Simulation summary

Task: estimate the r2SCAN+rVV10 result for C$_8$H$_{10}$N$_4$NiO$_6$ [P2$_1$/c, no. 14].
Answer: calculated direct gap E$_g$^dir 3.38 eV

Q: What does HSE06 give for BaCaSn2Te2O12 [P-3]?
A: The calculated direct gap E$_g$^dir is 4.74 eV.

Task: estimate the HSE06 result for aluminium cyclohexaphosphate (AlO$_9$P$_3$).
Answer: calculated direct gap E$_g$^dir 7.94 eV and calculated band gap with SOC 7.94 eV

Task: estimate the r2SCAN+rVV10 result for Nd4InSbS9 [P43212] (remark: 4f levels left out).
Answer: calculated direct gap E$_g$^dir 2.54 eV

Q: What does vdW-DF2 give for KF [Fm-3m]?
A: The calculated direct gap E$_g$^dir is 5.80 eV.
Experiment gives it a band gap of 11.0 eV (NaCl structure, approximate value).

Q: What does HSE06 give for Li$_2$O$_5$Si$_2$ [Pbcn, no. 60]?
A: The calculated direct gap E$_g$^dir is 7.41 eV and the calculated band gap with SOC is 7.27 eV.

Q: What does HSE06 give for CoOF3 [C2/m]?
A: The calculated direct gap E$_g$^dir is 2.82 eV.

Task: estimate the r2SCAN+rVV10 result for O$_6$SiSn$_2$ [P2$_1$, no. 4].
Answer: calculated direct gap E$_g$^dir 2.16 eV

Q: What does HSE06 give for Cs$_2$H$_6$LiRu [P-3m1, no. 164]?
A: The calculated direct gap E$_g$^dir is 2.50 eV.

Q: What does HSE06 give for Br$_4$MnRb$_2$ [I4/mmm, no. 139]?
A: The calculated direct gap E$_g$^dir is 4.98 eV.

Task: estimate the HSE06 result for CdZnGe2AsP3 [P1].
Answer: calculated direct gap E$_g$^dir 1.60 eV

Task: estimate the HSE06 result for AlLa$_2$O$_6$Rh [Fm-3m, no. 225].
Answer: calculated direct gap E$_g$^dir 3.35 eV and calculated band gap with SOC 3.20 eV

Task: estimate the HSE06 result for Ba$_4$BrSbSe$_2$ [I4/mmm, no. 139].
Answer: calculated direct gap E$_g$^dir 1.14 eV, calculated band gap with SOC 0.96 eV and calculated E$_g$^dir (with SOC) 1.00 eV

Q: What does HSE06 give for Cl$_6$Cs$_2$NaP [Fm-3m, no. 225]?
A: The calculated direct gap E$_g$^dir is 3.66 eV and the calculated band gap with SOC is 3.45 eV.

Task: estimate the HSE06 result for Fe$_2$Mo$_3$NaO$_{12}$ [P-1, no. 2].
Answer: calculated direct gap E$_g$^dir 1.15 eV

Q: What does r2SCAN+U give for Cl$_{10}$Ni$_{15}$O$_{34}$Te$_{12}$ [P-1, no. 2]?
A: The calculated direct gap E$_g$^dir is 2.98 eV and the calculated band gap with SOC is 2.94 eV.